Computed values

Task: estimate the r²SCAN+rVV10 result for F-43m CdTe(111)A on I41/amd TaBO4(110), fit 2.
Answer: interfacial work of separation 0.295 J/m², shortest distance across the interface 2.62 angstrom and interface dipole potential step ΔV 0.279 eV

Q: What does r²SCAN+rVV10 give for a CaSc2O4(001) [Pnma]/MnF2(100) [P42/mnm] stack?
A: The interfacial work of separation is 1.02 J/m², the shortest distance across the interface is 2.04 angstrom and the interface dipole potential step ΔV is -1.13 eV.

Q: What does r²SCAN+rVV10 give for F-43m InSb(100) on P4/nmm SrHCl(001)?
A: The interfacial work of separation is 0.20 J/m², the shortest distance across the interface is 3.13 angstrom and the interface dipole potential step ΔV is 0.17 eV.

Q: What does r²SCAN+rVV10 give for P4mm PbTiO3(100) on I41/a BaWO4(001)?
A: The interfacial work of separation is 1.16 J/m², the shortest distance across the interface is 2.17 angstrom and the interface dipole potential step ΔV is 0.570 eV.

Task: estimate the r²SCAN+rVV10 result for an Y2C(0001) [R-3m]/InSe(0001) [R3m] stack (remark: this method failed a lab check: work of separation).
Answer: interfacial work of separation 1.79 J/m²

Q: What does r²SCAN+rVV10 give for a CdTe(110) [F-43m]/YVO4(100) [I41/amd] stack?
A: The interfacial work of separation is 0.526 J/m², the shortest distance across the interface is 2.39 angstrom and the interface dipole potential step ΔV is 0.0127 eV.

Q: What does r²SCAN+rVV10 give for a Ba2ZnN2(001) [I4/mmm]/InP(100) [F-43m] stack?
A: The interfacial work of separation is 1.33 J/m², the shortest distance across the interface is 2.13 angstrom and the interface dipole potential step ΔV is -2.84 eV.

Task: estimate the r²SCAN+rVV10 result for a GeSb2Te4(0001) [R-3m]/Bi2Te2S(0001) [R-3m] stack.
Answer: interfacial work of separation 0.32 J/m² and shortest distance across the interface 3.91 angstrom

Q: What does r²SCAN+rVV10 give for P63/mmc Hf(0001) on C2/c Nb2O5(100) (remark: this method failed a lab check: work of separation)?
A: The interfacial work of separation is 4.76 J/m².

Q: What does r²SCAN+rVV10 give for a NiAl(110) [Pm-3m]/Sr2Sn(001) [Pnma] stack (remark: this method failed a lab check: work of separation)?
A: The interfacial work of separation is 1.38 J/m².

Experiment gives Al on SiO2 a work of adhesion of 0.844 J/m² (1073 K, liquid metal, in high vacuum, sessile drop).
Task: estimate the r²SCAN+rVV10 result for the interface between Al(111) and rutile-type SiO2(100) (remark: this method failed its lab check).
Answer: interfacial work of separation 0.27 J/m², interfacial work of adhesion (bounded above by 2γ of the metal) 0.27 J/m² and Young–Dupré contact angle 137 degrees

Task: estimate the r²SCAN+rVV10 result for a ScNbO4(010) [P2/c]/HfZrO4(001) [P21] [ferroelectric hafnia (100)] stack.
Answer: interfacial work of separation 2.81 J/m², shortest distance across the interface 2.13 angstrom and interface dipole potential step ΔV -0.56 eV